NbPd12In3 [P4/mmm] by r2SCAN → electric field gradient (EFG) V_zz at niobium nuclei 0.42 ×10²¹ V/m², EFG asymmetry parameter η at the Nb site 0.00, Nb quadrupolar coupling constant C_Q (absolute value) 3.23 MHz, highest nuclear quadrupole resonance frequency of niobium 0.539 MHz
Mg21Ta10N30 [P1] by r2SCAN → mass density 7.06 g/cc, E_hull (compound itself excluded from the hull) 27 meV atom⁻¹, cohesive energy E_c 5.52 eV atom⁻¹
triclinic C17H13F3O5S [P-1], under 2 GPa by HISS → calculated band-gap energy 2.3 eV
tetragonal Hf2NbTe2 [I4/mmm] by r2SCAN → electrical resistivity along the a axis at 300 K 28 μΩ·cm, c-axis resistivity at 300 K 190 μΩ·cm